Calculated properties

Within r2SCAN+D3(BJ)-ATM, C2Cl16Si6 (space group P-1) (at 3 GPa) (remark: doubtful) is found to have a reciprocal of the direction-averaged inverse hole effective mass of 2.637 m₀.
triclinic Li6Cl2I3Br (space group P1) was studied in PBEsol+D3 (remark: doubtful), where its reciprocal of the direction-averaged inverse hole effective mass equals 1.189 m₀.
Within MVS, trigonal Ca3SeTe2 (space group P-3m1) (at the lattice parameters of Ca3STe2) is found to have a reciprocal of the direction-averaged inverse hole effective mass of 0.395 m₀.
LuGaO3 (space group Pm-3m) was studied in rSCAN, where its reciprocal of the direction-averaged inverse hole effective mass equals 0.797 m₀.
BaSrScNbO6 (space group R3) was studied in AK13 (remark: doubtful), where its reciprocal of the direction-averaged inverse hole effective mass equals 2.632 m₀.
Within PBEsol, tetragonal Sc5Ga3N8 (space group P4mm) is found to have a reciprocal of the direction-averaged inverse hole effective mass of 0.363 m₀, a Voigt–Reuss–Hill shear modulus of 144.2 GPa, an E_VRH of 352.4 GPa, a stiffness matrix element C11 of 365.9 GPa and a stiffness matrix element C12 of 110.2 GPa.
trigonal AlAsSiSe (space group P3m1) was studied in optB88-vdW, where its reciprocal of the direction-averaged inverse hole effective mass equals 0.324 m₀, its Voigt–Reuss–Hill shear modulus equals 20.26 GPa, its E_VRH equals 50.55 GPa, its stiffness matrix element C11 equals 114.1 GPa and its stiffness matrix element C12 equals 25.08 GPa.
monoclinic SrCu2SiSe2Te2 (space group C2) was studied in PBEsol (remark: doubtful), where its reciprocal of the direction-averaged inverse hole effective mass equals 0.999 m₀.
monoclinic AgZnGaS3 (space group Cm) ((001) biaxial strain, ε = +2%) was studied in r2SCAN (remark: doubtful), where its reciprocal of the direction-averaged inverse hole effective mass equals 1.265 m₀.
Within r2SCAN+D3(BJ)-ATM, orthorhombic Y4Se3O4 (space group Amm2) is found to have a reciprocal of the direction-averaged inverse hole effective mass of 0.214 m₀.
Within vdW-DF3-opt2, Cs3Au2Br (space group Immm) is found to have a reciprocal of the direction-averaged inverse hole effective mass of 0.882 m₀.
Within GFN1-xTB (tight binding), trigonal SnSi4C5 (space group P3m1) is found to have a reciprocal of the direction-averaged inverse hole effective mass of 1.170 m₀.
Within revTPSS, rhombohedral BaMg3C4N8 (space group R-3m) is found to have a reciprocal of the direction-averaged inverse hole effective mass of 0.916 m₀.
Within r2SCAN, Bi2Se3 (space group R-3) (remark: doubtful) is found to have a reciprocal of the direction-averaged inverse hole effective mass of 0.234 m₀. As measured, Bi2Se3 (R-3m) has a hole mass of 0.12 m_e.
Within PBEsol, Cd5OTe4 (space group I-4m2) (-3.6% uniaxial strain along [001], other dimensions held) is found to have a reciprocal of the direction-averaged inverse hole effective mass of 0.656 m₀, an energy relative to the unstrained structure of 6.665 meV per atom and a uniaxial stress σ (positive in tension) of -2.042 GPa.
Within PBEsol, hexagonal SnMgSeTe (space group P6_3mc) is found to have a reciprocal of the direction-averaged inverse hole effective mass of 0.482 m₀.
cubic barium aluminum tantalate (space group Fm-3m) was studied in r2SCAN+D3(BJ)-ATM (remark: doubtful), where its reciprocal of the direction-averaged inverse hole effective mass equals 1.226 m₀.
monoclinic NbOClBr2 (space group C2) was studied in PBEsol, where its reciprocal of the direction-averaged inverse hole effective mass equals 2.092 m₀.
Within LDA, trigonal PbMg5Se4Te2 (space group P3m1) is found to have a reciprocal of the direction-averaged inverse hole effective mass of 0.507 m₀.